DFT results

Be23CrO24 (P3m1, #156)
functional: r2SCAN+U
magnetic moment per formula unit: 0.00 μB

LaBiIn2O6 (Pmn2_1, #31)
functional: hybrid DFT (HSE06)
total magnetic moment: 0.00 μB/formula unit

Y2CBr2 (P-3m1, #164)
functional: r2SCAN+rVV10
total magnetic moment per formula unit: 0.00 μB

CsAgF4 (I4/mcm, #140)
functional: DFT (r2SCAN)
net magnetic moment: 0.00 μB/formula unit

Ir2P (Fm-3m)
functional: DFT (PBE)
total spin moment per formula unit: 0.00 μB

Cs2CdTcCl6 (Fm-3m)
functional: r2SCAN+rVV10
magnetic moment: 0.00 μB per formula unit

Sc4O5 (I4/m)
functional: DFT (r2SCAN)
total magnetic moment per formula unit: 0.00 μB

KCoO4 (I4_1/a, #88)
functional: DFT (PBE)
remark: another spin order may be lower
net magnetic moment: 2.00 μB per formula unit

Mo2IrCo5 (Amm2)
functional: DFT (PBEsol)
remark: other calculations of this phase find no net moment
net moment: 1.51 μB/formula unit

V3Re2Al (P4/mmm)
functional: optB88-vdW
remark: another spin order may be lower
total spin moment: 1.34 μB/formula unit

Li3SrFeN3 (R-3, #148)
functional: DFT (r2SCAN)
total spin moment: 3.00 μB/formula unit

SrCrGe (P4/nmm, #129)
functional: DFT (PBEsol)
remark: not the ground state
net moment per formula unit: 2.93 μB

In8AsP7 (F-43m, #216)
functional: r2SCAN+rVV10
net moment m per formula unit: 0.00 Bohr magnetons

SrO2 (Immm, #71)
functional: r2SCANh
net moment: 0.00 μB/formula unit

NiO (Fm-3m)
functional: DFT (PBE)
remark: other calculations of this phase find no net moment
magnetic moment per formula unit: 1.76 μB

La3CuSnS7 (P6_3, #173)
functional: DFT (r2SCAN)
net magnetic moment: 0.00 μB/formula unit